WN in P63mc by MACE-MPA-0 (machine-learned potential) -> unit cell volume (Z = 2) 48.09 Å³
TiPt₂S₃Se₃ in No. 156 by rVV10 -> unit cell volume (Z = 1) 187.9 Å³, volume per atom 20.88 Å³
Ag₂CdPbO₄ in No. 121 by r2SCAN meta-GGA -> unit cell volume (16 atoms) 272.0 Å³
InAlPAs in No. 25 by PBE+D3(BJ) -> volume of the unit cell 96.04 Å³, number of formula units Z 1
B2NP in Pmc21 by r²SCAN+D3(BJ) -> unit-cell volume (8 atoms) 68.74 Å³, volume per atom 8.593 Å³
V₇Se₁₂ in No. 12 by r²SCAN+rVV10 -> unit cell volume (38 atoms) 748.6 Å³
Cs3KMn2Br9 in P-3m1 by r²SCAN+U+rVV10 -> volume of the unit cell (15 atoms) 505.1 Å³
Hf₈O₁₃ in No. 148 by PET-MAD-S 1.6+D3(BJ) (machine-learned potential) -> cell volume V (hexagonal axes) 881.4 Å³, number of formula units Z 3
GaPO₄ in No. 82 by DFT (PBEsol) -> volume of the unit cell 180.8 Å³, number of atoms in the cell 12, volume per atom 15.07 Å³
AlGeTe₃ in No. 162 by vdW-DF3-opt2 -> unit-cell volume (10 atoms) 298.0 Å³
Ga₂SeS in No. 160 by r²SCAN+D3(BJ) -> unit-cell volume (hexagonal axes) 275.1 Å³, number of formula units Z 3, volume per atom 22.93 Å³
ordered In₀.₅Ga₀.₅AlSe₃ in No. 8 by MACE-MPA-0 (machine-learned potential) -> unit-cell volume 531.5 Å³, number of atoms in the cell 20, volume per atom 26.57 Å³
Zr3Cu4Ge2 in P-62m by SevenNet-0 (machine-learned potential) -> volume of the unit cell 145.1 Å³, number of formula units Z 1
Mg2ZnSe2Te in I-4m2 by DFT (PBEsol) -> cell volume (Z = 2) 323.7 Å³, volume per atom 26.98 Å³
SnAs₂S in No. 31 by vdW-DF-cx -> unit-cell volume (8 atoms) 181.9 Å³
CaEu₂Ag₂ in No. 148 by r2SCAN meta-GGA -> conventional cell volume (hexagonal axes) 1382 Å³, number of atoms in the cell 45, volume per atom 30.70 Å³